Compound, Symmetry, Case, Theory, Result
In0.1Sc0.9NbO4, P2/c, disordered solid solution, DFT-HSE06, computed band gap with spin-orbit coupling 5.14 eV
AuPt2Sc, P4/mmm, -, DFT-r2SCAN, computed band gap with spin-orbit coupling 0.00 eV
NiTaTe2, P21/c, -, r²SCAN+rVV10, computed band gap with spin-orbit coupling 0.00 eV
CrW7, R-3m, -, DFT-r2SCAN, computed band gap with spin-orbit coupling 0.00 eV
SnLa4Se3, I4/mmm, -, DFT-HSE06, computed band gap with spin-orbit coupling 0.00 eV
Sc2InSe4, Cmcm, -, DFT-HSE06, computed band gap with spin-orbit coupling 0.00 eV
Sn8ZnSr4, Pmm2, -, DFT-r2SCAN, computed band gap with spin-orbit coupling 0.00 eV
Cd31SnSe24S8, Cm, -, HSEsol, computed band gap with spin-orbit coupling 1.48 eV; density 5.50 g/cm³; energy above competing phases 23 meV/atom